Computed values

Task: estimate the HSE result for CuZnHgBS4 (I-4).
Answer: cell volume V (16 atoms) 288.0 Å³

Task: estimate the GGA-PBEsol result for B33 ZrNi (Cmcm).
Answer: cell volume V 129.3 Å³, number of atoms in the cell 8 and volume per atom 16.16 Å³

Q: What does PBE0 give for niobium(V) fluoride (NbF5) (C2/m) (remark: it relaxed far from the starting structure)?
A: The volume of the conventional unit cell (Z = 8) is 922.1 Å³.

Task: estimate the LDA result for In2S2Se (R-3m).
Answer: conventional cell volume (hexagonal axes, Z = 3) 329.3 Å³

Task: estimate the r²SCAN result for LiRuPdIn (F-43m).
Answer: volume of the unit cell (16 atoms) 241.9 Å³ and volume per atom 15.12 Å³

Task: estimate the r²SCAN result for BaSrTh2Sc4Pt2Ge2N2 (Pmma).
Answer: volume of the conventional unit cell (28 atoms) 621.9 Å³

Task: estimate the r²SCAN result for Ni5AuSn2 (Amm2).
Answer: cell volume (Z = 2) 217.1 Å³ and volume per atom 13.57 Å³

Q: What does PBE+U give for FeZn3O4 (Pmn21)?
A: The unit-cell volume is 201.9 Å³, the number of formula units Z is 2 and the volume per atom is 12.62 Å³.

Q: What does r²SCAN give for SrSnF6 (R-3m)?
A: The volume of the conventional unit cell (hexagonal axes, Z = 3) is 329.7 Å³.

Task: estimate the vdW-DF-cx result for Hf8TaTe7Se32 (C2/m).
Answer: unit cell volume (Z = 2) 2460 Å³

Q: What does r²SCAN give for Li8SbS6 (R-3)?
A: The unit cell volume (hexagonal axes, Z = 3) is 760.5 Å³ and the volume per atom is 16.90 Å³.

Task: estimate the GGA-PBEsol result for TaNbN (Pca21).
Answer: unit cell volume 157.7 Å³ and number of atoms in the cell 12